With DFT (PBEsol), we obtain for cubic CdInLiMg in F-43m (wavelength: 250, thickness: 10) a yellowness b* of 12, a chroma C* of 13, a share of sunlight that a flat surface absorbs of 16 %, a transmittance of daylight through a film 10 nm thick of 31 %, a width of the hyperbolic range of photon energy of 0.00 eV and a contrast of the reflectance between polarisations at 250 nm of 0 points.
Calculations on tetragonal As2Ir2Sr in I4/mmm (wavelength: 633, thickness: 10) with DFT (r2SCAN) yield a yellowness b* of 3, a chroma C* of 6, a share of sunlight that a flat surface absorbs of 53 %, a transmittance of daylight through a film 10 nm thick of 36 %, a width of the hyperbolic range of photon energy of 0.00 eV and a contrast of the reflectance between polarisations at 633 nm of 1 points.
Calculations on tetragonal Ge2LiMg2Pt2 in P-4m2 (wavelength: 633, thickness: 10) with DFT (PBEsol) yield a yellowness b* of 22, a chroma C* of 39, a share of sunlight that a flat surface absorbs of 32 %, a transmittance of daylight through a film 10 nm thick of 71 %, a width of the hyperbolic range of photon energy of 0.00 eV and a contrast of the reflectance between polarisations at 633 nm of 2 points.
Calculations on Chevrel-phase Mo6PbS8 (wavelength: 555, thickness: 200) with DFT (r2SCAN) yield a yellowness b* of 1, a chroma C* of 1, a share of sunlight that a flat surface absorbs of 60 %, a transmittance of daylight through a film 200 nm thick of 0.0 %, a width of the hyperbolic range of photon energy of 0.00 eV and a contrast of the reflectance between polarisations at 555 nm of 5 points.
Calculations on rhombohedral Ca2IOsSi in R3m (wavelength: 633, thickness: 10) with DFT (r2SCAN) yield a yellowness b* of -1, a chroma C* of 5, a share of sunlight that a flat surface absorbs of 58 %, a transmittance of daylight through a film 10 nm thick of 45 %, a width of the hyperbolic range of photon energy of 0.84 eV and a contrast of the reflectance between polarisations at 633 nm of 16 points.
With DFT (PBEsol), we obtain for rhombohedral Ag12Al2Cd3Mg3 in R32 (wavelength: 633, thickness: 10) a yellowness b* of 1, a chroma C* of 1, a share of sunlight that a flat surface absorbs of 23 %, a transmittance of daylight through a film 10 nm thick of 21 %, a width of the hyperbolic range of photon energy of 0.00 eV and a contrast of the reflectance between polarisations at 633 nm of 2 points.
Calculations on tetragonal Ba5Cu42P10 in P4/mmm (wavelength: 800, thickness: 10) with DFT (r2SCAN) yield a yellowness b* of 9, a chroma C* of 11, a share of sunlight that a flat surface absorbs of 33 %, a transmittance of daylight through a film 10 nm thick of 52 %, a width of the hyperbolic range of photon energy of 0.00 eV and a contrast of the reflectance between polarisations at 800 nm of 3 points.
Calculations on Cs2AuC6 in P-3m1 (wavelength: 633, thickness: 10) with DFT (PBE) yield a yellowness b* of -27, a chroma C* of 27, a share of sunlight that a flat surface absorbs of 64 %, a share of daylight that a film 10 nm thick passes of 93 % and a width of the hyperbolic range of photon energy of 0.41 eV.
Calculations on trigonal ReTcTi in P-3m1 (wavelength: 633, thickness: 10) with DFT (PBEsol) yield a yellowness b* of 1, a chroma C* of 1, a share of sunlight that a flat surface absorbs of 35 %, a transmittance of daylight through a film 10 nm thick of 11 %, a width of the hyperbolic range of photon energy of 0.00 eV and a contrast of the reflectance between polarisations at 633 nm of 4 points.
With DFT (r2SCAN), we obtain for trigonal PbS19Sn2Zn19 in P3m1 (wavelength: 555, thickness: 200) a yellowness b* of -4, a chroma C* of 5, a share of sunlight that a flat surface absorbs of 77 %, a transmittance of daylight through a film 200 nm thick of 10 %, a width of the hyperbolic range of photon energy of 0.48 eV and a contrast of the reflectance between polarisations at 555 nm of 13 points.
Calculations on Ti2CSb in P63/mmc (wavelength: 800, thickness: 10) with DFT (PBEsol) yield a yellowness b* of 10, a chroma C* of 11, a share of sunlight that a flat surface absorbs of 42 %, a transmittance of daylight through a film 10 nm thick of 30 %, a width of the hyperbolic range of photon energy of 0.00 eV and a contrast of the reflectance between polarisations at 800 nm of 3 points.
With DFT (PBEsol), we obtain for Al6Si4Sb in R-3c (wavelength: 350, thickness: 10) a yellowness b* of 0.00, a chroma C* of 0.00, a share of sunlight that a flat surface absorbs of 12 %, a transmittance of daylight through a film 10 nm thick of 8 %, a width of the hyperbolic range of photon energy of 0.00 eV and a contrast of the reflectance between polarisations at 350 nm of 2 points.